Calculated properties

formula & space group & theory & computed smallest direct gap [eV] \\
\hline
CdAsP & No. 24 & hybrid DFT (HSE06) & 1.76 \\